- Nb2Ga (I4/mcm): r2SCAN meta-GGA stiffness coefficient c11 298 GPa, stiffness coefficient c12 119 GPa, stiffness coefficient c13 119 GPa, stiffness coefficient c33 302 GPa, stiffness coefficient c44 139 GPa, stiffness coefficient c66 111 GPa
- LaMg2Zn2Sn2 (R-3m): r2SCAN meta-GGA stiffness coefficient c11 94.9 GPa, stiffness coefficient c12 42.8 GPa, stiffness coefficient c13 30.3 GPa, stiffness coefficient c33 109 GPa, stiffness coefficient c44 42.2 GPa, stiffness coefficient c14 18.6 GPa
- (ClO2)SbF6 (P2/c): r2SCAN+rVV10 stiffness coefficient c11 62.2 GPa, stiffness coefficient c12 15.3 GPa, stiffness coefficient c13 6.0 GPa, stiffness coefficient c22 43.9 GPa, stiffness coefficient c23 11.9 GPa, stiffness coefficient c33 24.8 GPa
- Eu2Re6S11 (R-3c): r2SCAN meta-GGA stiffness coefficient c11 88.7 GPa, stiffness coefficient c12 33.5 GPa, stiffness coefficient c13 52.6 GPa, stiffness coefficient c33 149 GPa, stiffness coefficient c44 41.8 GPa, stiffness coefficient c14 -8.8 GPa